When La<sub>2</sub>B<sub>4</sub>O<sub>9</sub> (P-1, no. 2) is calculated with HSE, the cell volume is 309.0 Å³ and the number of atoms in the cell is 30.

We ran GGA-PBEsol on Ta<sub>3</sub>Re<sub>7</sub> (P3m1, no. 156) and found that its cell volume V is 155.6 Å³, its number of formula units Z is 1 and its volume per atom is 15.56 Å³.

When CaLa2O4 (Fd-3m) is calculated with r²SCAN, the unit cell volume is 1043 Å³ and the number of atoms in the cell is 56.

When Nb<sub>3</sub>Pd (Pm-3n, no. 223) is calculated with r²SCAN, the unit cell volume (8 atoms) is 138.6 Å³.

When V<sub>4</sub>InAlC<sub>2</sub> (P-6m2, no. 187) is calculated with SOGGA, the unit-cell volume is 98.12 Å³ and the number of atoms in the cell is 8.

When BaSiN2 (Cmce) is calculated with HSE, the cell volume V is 484.8 Å³ and the number of formula units Z is 8.

When Ga3N2 (P-4m2) is calculated with r²SCAN, the unit cell volume (Z = 8) is 520.4 Å³ and the volume per atom is 13.01 Å³.

When TaCo<sub>2</sub> (Fd-3m, no. 227) is calculated with PET-OMat-S (machine-learned potential), the volume of the unit cell is 303.1 Å³ and the number of atoms in the cell is 24.

When Pd2AgSb (P4/mmm) is calculated with GGA-PBEsol, the volume of the unit cell (4 atoms) is 66.89 Å³.

When MgPb<sub>2</sub>HgSe<sub>4</sub> (I-42m, no. 121) is calculated with DFT-LDA, the volume of the unit cell is 518.6 Å³ and the number of atoms in the cell is 16.

When Pb<sub>2</sub>Zn<sub>4</sub>SSe<sub>5</sub> (Cm, no. 8) is calculated with r²SCAN, the cell volume V is 631.9 Å³ and the number of atoms in the cell is 24.

We ran GFN1-xTB (tight binding) on W2Mo2S7Se (P3m1) (remark: doubtful: it relaxed to a cell whose proportions differ from the given one's by over 8%) and found that its volume of the conventional unit cell is 210.1 Å³ and its number of formula units Z is 1.

We ran SevenNet-0 (machine-learned potential) on GeSi<sub>6</sub>C (R3m, no. 160) and found that its volume of the conventional unit cell (hexagonal axes, 24 atoms) is 437.0 Å³.

We ran GGA-PBEsol on Ta2Nb2AsP3 (Pmm2) and found that its unit cell volume is 127.3 Å³, its number of formula units Z is 1 and its volume per atom is 15.91 Å³.

We ran GGA-PBEsol on SrPbTe2 (P4/mmm) and found that its unit-cell volume (Z = 1) is 139.4 Å³.

When Gd2O3 (Ia-3) is calculated with HSEsol, the volume of the unit cell (80 atoms) is 1230 Å³.